DFT results

Calculations on Ge12Ni3Y4 (Pmm2, no. 25) with r2SCAN meta-GGA yield a mean Bader charge (Y) of 1.67 e, a mean Bader charge (Ni) of -0.57 e and a mean Bader charge (Ge) of -0.41 e.
Calculations on GaS2 (P-1) with r2SCAN+rVV10 yield a mean Bader charge (Ga) of 1.30 e and a mean Bader charge (S) of -0.65 e.
With r2SCAN meta-GGA, we obtain for AlIn2Mg6 (P-62m, no. 189) a mean Bader charge (Mg) of 1.39 e, a mean Bader charge (In) of -2.59 e and a mean Bader charge (Al) of -3.14 e.
Calculations on MoNbTa (I4mm, no. 107) with r2SCAN meta-GGA yield a mean Bader charge (Ta) of 0.24 e, a mean Bader charge (Nb) of 0.37 e and a mean Bader charge (Mo) of -0.61 e.
With r2SCAN meta-GGA, we obtain for Ti2Co2Sn (R-3m) a mean Bader charge (Ti) of 1.10 e, a mean Bader charge (Co) of -0.83 e and a mean Bader charge (Sn) of -0.54 e.
Calculations on CrICl2 (C2/m) with r2SCAN+U+rVV10 yield a mean Bader charge (Cr) of 1.51 e, a mean Bader charge (I) of -0.33 e and a mean Bader charge (Cl) of -0.59 e.
Calculations on HfMnRh2 (P4/mmm) with r2SCAN meta-GGA yield a mean Bader charge (Hf) of 1.69 e, a mean Bader charge (Mn) of 0.71 e and a mean Bader charge (Rh) of -1.20 e.
Calculations on C9H19BN4O5 (Cc, no. 9) with r2SCAN+rVV10 yield a mean Bader charge (C) of 0.29 e, a mean Bader charge (H) of 0.18 e, a mean Bader charge (B) of 2.42 e, a mean Bader charge (O) of -1.12 e and a mean Bader charge (N) of -0.70 e.
With r2SCAN meta-GGA, we obtain for NbPd4V (Pmmm, no. 47) a mean Bader charge (Nb) of 1.25 e, a mean Bader charge (V) of 1.13 e and a mean Bader charge (Pd) of -0.60 e.
Calculations on ordered CuAlSe0.5S1.5 (C2, no. 5) with r2SCAN meta-GGA yield a mean Bader charge (Cu) of 0.50 e, a mean Bader charge (Al) of 2.31 e, a mean Bader charge (Se) of -1.33 e and a mean Bader charge (S) of -1.43 e.
Calculations on NiPuRbSe3 (P2_1/m, no. 11) with r2SCAN+rVV10 yield a mean Bader charge (Rb) of 0.81 e, a mean Bader charge (Ni) of 0.45 e, a mean Bader charge (Pu) of 1.76 e and a mean Bader charge (Se) of -1.01 e.
Calculations on Co2MnTe6 (C2/m, no. 12) with r2SCAN+rVV10 yield a mean Bader charge (Co) of 0.13 e, a mean Bader charge (Mn) of 0.78 e and a mean Bader charge (Te) of -0.17 e.
With r2SCAN meta-GGA, we obtain for B2 LiMg (Pm-3m) a mean Bader charge (Li) of 0.83 e and a mean Bader charge (Mg) of -0.83 e.
With r2SCAN meta-GGA, we obtain for In3S6Sc (P2_1/m, no. 11) a mean Bader charge (Sc) of 1.87 e, a mean Bader charge (In) of 1.45 e and a mean Bader charge (S) of -1.03 e.
Calculations on Ca5FP3 (P6_3/mcm, no. 193) with r2SCAN meta-GGA yield a mean Bader charge (Ca) of 1.42 e, a mean Bader charge (P) of -2.06 e and a mean Bader charge (F) of -0.91 e.
With r2SCAN meta-GGA, we obtain for Al2PuSi2 (Imma, no. 74) a mean Bader charge (Pu) of 0.84 e, a mean Bader charge (Al) of 0.54 e and a mean Bader charge (Si) of -0.96 e.
Calculations on Ho2Mn12P7 (P-6, no. 174) with r2SCAN meta-GGA yield a mean Bader charge (Ho) of 1.59 e, a mean Bader charge (Mn) of 0.58 e and a mean Bader charge (P) of -1.45 e.
Calculations on K3Ag3CdBr8 (R-3m) with r2SCAN+rVV10 yield a mean Bader charge (K) of 0.83 e, a mean Bader charge (Ag) of 0.54 e, a mean Bader charge (Cd) of 1.08 e and a mean Bader charge (Br) of -0.65 e.
With r2SCAN+rVV10, we obtain for C10H13NO5 (P-1, no. 2) a mean Bader charge (C) of 0.41 e, a mean Bader charge (H) of 0.26 e, a mean Bader charge (O) of -1.25 e and a mean Bader charge (N) of -1.21 e.
With r2SCAN+U+rVV10, we obtain for K6NiCl8 (Fm-3m) a mean Bader charge (K) of 0.85 e, a mean Bader charge (Ni) of 1.21 e and a mean Bader charge (Cl) of -0.79 e.
Calculations on ZrNb (P4/nmm) with r2SCAN meta-GGA yield a mean Bader charge (Zr) of 0.45 e and a mean Bader charge (Nb) of -0.44 e.
With r2SCAN meta-GGA, we obtain for Cu3S24Ta14 (P1, no. 1) a mean Bader charge (Cu) of 0.57 e, a mean Bader charge (Ta) of 1.65 e and a mean Bader charge (S) of -1.04 e.
Calculations on As5Cs7In3Nb (P-1, no. 2) with r2SCAN+rVV10 yield a mean Bader charge (Cs) of 0.71 e, a mean Bader charge (Nb) of 1.25 e, a mean Bader charge (In) of 0.05 e and a mean Bader charge (As) of -1.27 e.
With r2SCAN meta-GGA, we obtain for Al2BaO14P4 (P-1, no. 2) a mean Bader charge (Ba) of 1.71 e, a mean Bader charge (Al) of 2.63 e, a mean Bader charge (P) of 3.90 e and a mean Bader charge (O) of -1.61 e.